DFT results

r2SCAN+rVV10 gives RbYSe2 (space group P63/mmc) a field gradient Vzz (Se) of -0.33 ×10²¹ V/m² and a field gradient's asymmetry (Se) of 0.00.

r2SCAN+rVV10 predicts that the nickel tin telluride Ni2SnTe3 (space group P-3m1) has a field gradient Vzz (Sn) of 4.23 ×10²¹ V/m², a field gradient's asymmetry (Sn) of 0.00, a field gradient Vzz (Te) of -7.01 ×10²¹ V/m² and a field gradient's asymmetry (Te) of 0.26.

DFT-r2SCAN predicts that the strontium silver tin silicide SrAg2SnSi (space group I4mm) has a field gradient Vzz (Sr) of 1.58 ×10²¹ V/m², a field gradient's asymmetry (Sr) of 0.00, a quadrupole coupling size (Sr) of 11.7 MHz, a highest NQR line (Sr) of 1.95 MHz, a field gradient Vzz (Ag) of 3.13 ×10²¹ V/m² and a field gradient's asymmetry (Ag) of 0.49.

DFT-r2SCAN predicts that HfPtZn2 intermetallic (space group Cmcm) has a field gradient Vzz (Hf) of -10.1 ×10²¹ V/m², a field gradient's asymmetry (Hf) of 0.76, a quadrupole coupling size (Hf) of 821 MHz, a highest NQR line (Hf) of 165 MHz, a field gradient Vzz (Zn) of 1.43 ×10²¹ V/m² and a field gradient's asymmetry (Zn) of 0.45.

DFT-r2SCAN gives the scandium zirconium copper telluride Sc3Zr3CuTe2 (space group P-62m) a field gradient Vzz (Te) of -5.34 ×10²¹ V/m² and a field gradient's asymmetry (Te) of 0.00.

DFT-r2SCAN predicts that CuLaOS (space group P4/nmm) has a field gradient Vzz (La) of 5.80 ×10²¹ V/m², a field gradient's asymmetry (La) of 0.00, a quadrupole coupling size (La) of 28.9 MHz, a highest NQR line (La) of 6.20 MHz, a field gradient Vzz (Cu) of 0.89 ×10²¹ V/m² and a field gradient's asymmetry (Cu) of 0.00.

DFT-r2SCAN predicts that Li2CeAgBi2 intermetallic (space group P-3m1) has a field gradient Vzz (Bi) of 4.97 ×10²¹ V/m², a field gradient's asymmetry (Bi) of 0.02, a quadrupole coupling size (Bi) of 50.7 MHz and a highest NQR line (Bi) of 8.45 MHz.

DFT-r2SCAN predicts that AgGaSSe (space group I212121) has a field gradient Vzz (Se) of -17.1 ×10²¹ V/m², a field gradient's asymmetry (Se) of 0.95, a field gradient Vzz (S) of -9.22 ×10²¹ V/m², a field gradient's asymmetry (S) of 0.68, a quadrupole coupling size (S) of 15.5 MHz and a highest NQR line (S) of 8.31 MHz.